DFT results

According to r²SCAN, Cr2Mn3Ga (P4/mmm) has a field gradient Vzz (Cr) of -0.16 ×10²¹ V/m², a field gradient's asymmetry (Cr) of 0.00, a quadrupole coupling size (Cr) of 0.598 MHz, a highest NQR line (Cr) of 0.299 MHz, a field gradient Vzz (Ga) of -3.37 ×10²¹ V/m² and a field gradient's asymmetry (Ga) of 0.00.

According to r²SCAN+rVV10, AuInSe2 (P-421m) has a volume of 26.8 Å³/atom.